{"compound": "Hf-Y-La-Al-O glass (cation ratio Hf:Y:La:Al = 43:37:15:5)", "method": "r²SCAN+rVV10", "remark": "a learned potential made the glass", "high-frequency dielectric constant ε∞": 4.12, "εs": 20.7}